Calculated properties

| Crystal | Symmetry | Case | Method | Energy of occupied surface states above the valence band maximum [eV] | Direction-averaged surface stress (tensile positive) [N/m] |
|---|---|---|---|---|---|
| (2-1-112)-oriented MnO8Se2Sr surface | R-3, No. 148 | terminated by 2 O (out of MnO8Se2Sr), with SrMnSe2O6 (out of MnO8Se2Sr) and MnO8Se2Sr beneath | r2SCAN+U | 0.30 | 0.6 |